Al2Cu [I41/amd] by N12-SX (remark: doubtful: it includes the strain energy of another functional's geometry) -> relative energy E_rel (reference: I4/mcm structure) 51.84 meV atom⁻¹